Simulation summary

B7NP6 (I-4m2) (+3% biaxial strain in the (001) plane) was studied in DFT (PBEsol), where its CBM effective mass equals 0.32 m₀.
Within DFT (r2SCAN), Sr4PbCeO8 (P2/m) is found to have a CBM effective mass of 0.89 m₀.
NaInHfF6 (P312) (+3% biaxial strain in the (10-10) plane) was studied in GLLB-SC (remark: doubtful), where its CBM effective mass equals 1.29 m₀.
tetragonal PuHO (P4/nmm, tetragonal) was studied in DFT (r2SCAN), where its CBM effective mass equals 2.50 m₀.
Within DFT (r2SCAN), tetragonal La<sub>2</sub>LuAlO<sub>6</sub> (I4/m, tetragonal) is found to have a CBM effective mass of 0.73 m₀.
MgZrSe2 (P63/mmc) was studied in DFT (r2SCAN), where its CBM effective mass equals 0.66 m₀.
6H-B phase of Ba<sub>3</sub>NiSb<sub>2</sub>O<sub>9</sub> was studied in r²SCAN+U, where its CBM effective mass equals 0.35 m₀.
Within DFT (r2SCAN), Y2ScGaN4 (Pmm2) is found to have a CBM effective mass of 0.28 m₀.
Sr3SeO6 (R-3) was studied in DFT (r2SCAN), where its CBM effective mass equals 0.64 m₀.
rhombohedral CdSc<sub>4</sub>P<sub>4</sub>Se (R3m, rhombohedral) was studied in DFT (r2SCAN), where its CBM effective mass equals 3.07 m₀.
triclinic MgMn<sub>5</sub>Cr(PO<sub>4</sub>)<sub>6</sub> (P1, triclinic) was studied in r²SCAN+U, where its CBM effective mass equals 16.00 m₀.
Within r²SCAN+rVV10, orthorhombic (NH<sub>4</sub>)<sub>2</sub>SO<sub>4</sub> (Pna2<sub>1</sub>, orthorhombic) is found to have a CBM effective mass of 0.52 m₀.
Within DFT (r2SCAN), orthorhombic MgMn<sub>2</sub>Se<sub>3</sub> (Immm, orthorhombic) is found to have a CBM effective mass of 1.00 m₀.
rhombohedral Ga<sub>4</sub>AlP<sub>3</sub>As<sub>2</sub> (R3m, rhombohedral) was studied in DFT-LDA, where its CBM effective mass equals 0.14 m₀.
tetragonal C<sub>3</sub>H<sub>9</sub>In (P4<sub>2</sub>/n, tetragonal) was studied in mTASK, where its CBM effective mass equals 1.19 m₀.
Within r²SCAN+rVV10, rhombohedral C<sub>8</sub>H<sub>24</sub>O<sub>12</sub>Si<sub>8</sub> (R-3, rhombohedral) is found to have a CBM effective mass of 0.58 m₀.